DFT results

Li<sub>2</sub>SrZn<sub>2</sub>Ge<sub>2</sub> (R-3m) was studied in r2SCAN meta-GGA, where its total magnetic moment per atom equals 0.0 μ_B/atom.

Mn<sub>19</sub>Pb<sub>4</sub>As<sub>10</sub> (P-3m1) was studied in r2SCAN meta-GGA, where its elastic shear modulus equals 28 GPa and its Young's modulus of elasticity equals 72 GPa.

Within r²SCAN+rVV10, BaMgSe<sub>2</sub> (Pnma) is found to have an E_above_hull of 24 meV/atom, a cohesive energy of the solid of 4.28 eV per atom and a ρ of 4.73 g/cm3.

Within r2SCAN meta-GGA, CrFeGe<sub>2</sub> (P2<sub>1</sub>) is found to have an atomic volume of 13 Å3/atom.

Within DFT (PBEsol), orthorhombic-I hafnium dioxide (Pbca) (under +1.5% shear between [001] and [010]) is found to have a hole eff. mass (directional harmonic avg.) of 2.111 m_0, an E<sub>strained</sub> − E<sub>unstrained</sub> of 1.046 meV/atom and a shear stress τ of 2.048 GPa.

Within r²SCAN+rVV10, K<sub>2</sub>NaTlCl<sub>6</sub> (P2<sub>1</sub>/c) is found to have a mean Bader charge on potassium atoms of 0.87 e, a mean Bader charge on sodium atoms of 0.88 e, a mean Bader charge on thallium atoms of 1.41 e and a mean Bader charge on chlorine atoms of -0.67 e.

α-NdIr<sub>2</sub>Si<sub>2</sub> was studied in r2SCAN meta-GGA, where its maximum ρλ over the transport axes equals 20.7 ×10⁻¹⁶ Ω m².

Within HSE06 hybrid DFT, NaGaPaCl6 (P-31c) is found to have a calculated minimum direct band gap of 3.39 eV.

ErCo6Ge6 (P6/mmm) was studied in r2SCAN meta-GGA, where its ε′(633 nm) equals 6.6 and its imaginary dielectric function ε<sub>2</sub>(633 nm) equals 15.

Within HSE06 + spin-orbit coupling, an In<sub>0.75</sub>Al<sub>0.25</sub>As<sub>0.375</sub>Sb<sub>0.625</sub>/In<sub>0.6875</sub>Al<sub>0.3125</sub>As<sub>0.1875</sub>Sb<sub>0.8125</sub> heterostructure on a (001) InAs<sub>0.3125</sub>Sb<sub>0.6875</sub> substrate is found to have a band offset CBM(second layer) − CBM(first layer) of 0.184 eV, a band offset VBM(first layer) − VBM(second layer) of -0.021 eV, a calculated E<sub>g</sub>(first layer) of 0.279 eV and a calculated E<sub>g</sub>(second layer) of 0.443 eV.

The V<sub>Ba</sub> defect in ordered Ba<sub>1.5</sub>Sr<sub>0.5</sub>ZnWO<sub>6</sub> (R3m) (Wyckoff position 3a at (0, 0, 0.25), chemical potentials most favourable to the defect) was studied in r²SCAN with HSE06 band edges, where its defect formation energy with E<sub>F</sub> halfway between the VBM and CBM equals 1.56 eV.

AuRhCl4 (C2/c) was studied in r²SCAN+rVV10, where its mean Bader charge on gold atoms equals 0.39 e, its mean Bader charge on rhodium atoms equals 1.00 e and its mean Bader charge on chlorine atoms equals -0.35 e.

Within r2SCAN meta-GGA, Ni<sub>2</sub>Pd (Pnma) is found to have an EFG V<sub>zz</sub> (Pd) of -0.72 ×10²¹ V/m², an asymmetry parameter η of the Pd EFG tensor of 0.89, a Pd quadrupolar coupling constant C<sub>Q</sub> (absolute value) of 11.5 MHz and a highest Pd NQR frequency of 3.09 MHz.

Within r2SCAN meta-GGA, alpha-quartz-type GaAsO4 (P3121) is found to have a NLO coefficient d<sub>powder</sub> of 1.09 pm/V, a largest nonlinear optical coefficient d with fundamental and second harmonic polarised in the same direction of 1.58 pm/V and a Miller's delta of 0.155 pm/V.

Within LDA+SOC, YCo3Ni2 (P6/mmm) (spins parallel) is found to have a calculated E<sub>gap</sub> of 0.0 eV.

Within r²SCAN+U shifted to the HSE06 gap, Co<sub>2</sub>PaOsO<sub>8</sub> (Cmmm) is found to have a refractive index at 589 nm for light polarized along a of 4.99, a refractive index n<sub>b</sub> at 589 nm of 2.98 and a RI at 589 nm (along c) of 2.94.

Na2Ag2PaTe4 (C2/m) was studied in r²SCAN+rVV10, where its E_above_hull equals 7 meV/atom, its cohesive energy of the solid equals 3.63 eV per atom, its ρ equals 6.42 g/cm3 and its ΔE<sub>f</sub> with SOC equals -0.794 eV per atom.

Within r2SCAN meta-GGA, YNiIrSi<sub>2</sub> (I-4m2) is found to have an atomic volume of 16 Å3/atom.

Ca<sub>2</sub>Ir<sub>2</sub>Ga (C2/c) was studied in r2SCAN meta-GGA, where its EFG V<sub>zz</sub> (Ca) equals 3.91 ×10²¹ V/m², its asymmetry parameter η of the Ca EFG tensor equals 0.74, its Ca quadrupolar coupling constant C<sub>Q</sub> (absolute value) equals 3.86 MHz, its highest Ca NQR frequency equals 0.778 MHz, its EFG V<sub>zz</sub> (Ga) equals -9.86 ×10²¹ V/m² and its asymmetry parameter η of the Ga EFG tensor equals 0.66.

ordered Fe<sub>4</sub>CoSn<sub>0.5</sub>Ge<sub>0.5</sub> (I4/mmm) was studied in HSEsol, where its calculated E<sub>gap</sub> equals 0.0 eV.

Within r²SCAN+rVV10, Ba<sub>2</sub>CePaSb<sub>4</sub> (P2/m) is found to have a number of 5f electrons per protactinium atom in filled states of 1.6, a centre of gravity of the occupied Pa 5f states with respect to the top of the valence band of -1.08 eV, a number of 5s electrons per antimony atom in filled states of 1.6, a centre of gravity of the occupied Sb 5s states with respect to the top of the valence band of -8.52 eV, a number of 5p electrons per antimony atom in filled states of 4.0 and a centre of gravity of the occupied Sb 5p states with respect to the top of the valence band of -1.71 eV.

GaTa<sub>2</sub>V<sub>2</sub>Se<sub>8</sub> (Imm2) was studied in HSE06 hybrid DFT, where its calculated E<sub>gap</sub> equals 0.8 eV.

The (210) surface of Hg3CdTe4 (P-43m) was studied in r²SCAN+rVV10, where its specific surface energy equals 0.3 J/m².

Ca<sub>5</sub>Rh<sub>2</sub>Ag (I4/mcm) was studied in r2SCAN meta-GGA, where its calculated E<sub>gap</sub> equals 0.0 eV.

Within r2SCAN meta-GGA, Ba<sub>2</sub>CaSi<sub>2</sub>O<sub>6</sub> (R-3m) is found to have a mean Bader charge on barium atoms of 1.63 e, a mean Bader charge on calcium atoms of 1.60 e, a mean Bader charge on silicon atoms of 2.45 e and a mean Bader charge on oxygen atoms of -1.63 e.

Within r²SCAN+U, Ba<sub>4</sub>NpHf<sub>3</sub>O<sub>12</sub> (Im-3m) is found to have an E_above_hull of 25 meV/atom and a ρ of 8.22 g/cm3.

Within r²SCAN+rVV10, PtIrSe<sub>4</sub> (P2/m) is found to have an E<sub>f</sub> of -0.4 eV per atom.

MgNiGe3 (Cmmm) was studied in r2SCAN meta-GGA, where its Fermi-level density of states equals 0.26 per eV per atom.

Within HSE06 hybrid DFT, K<sub>2</sub>CaCd<sub>2</sub>O<sub>4</sub> (C2/m) is found to have a calculated minimum direct band gap of 2.66 eV and a calculated fundamental gap including spin–orbit effects of 2.59 eV.

zinc-blende InAs (F-43m) was studied in PBE+D3, where its elastic stiffness coefficient c<sub>33</sub> equals 75.5 GPa, its elastic stiffness coefficient c<sub>44</sub> equals 34.6 GPa and its elastic stiffness coefficient c<sub>66</sub> equals 34.6 GPa. In the lab, InAs (F-43m) shows a C44 of 39.6 GPa (single crystal, 300 K).

Within r²SCAN+rVV10, a self-localized hole in La<sub>3</sub>Au<sub>3</sub>Bi<sub>4</sub> (I-43d) (remark: no self-trapped carrier was found) is found to have a stabilisation energy of the self-trapped state of 0.00 eV.

Within DFT-LDA, the neutral Cu<sub>i</sub> defect in ordered CdS<sub>0.2</sub>Te<sub>0.8</sub> (Cm) (supercell size: 30 atoms, reference: pure elements) (remark: doubtful: it includes the strain energy of another functional's geometry) is found to have a formation energy of 1.6 eV.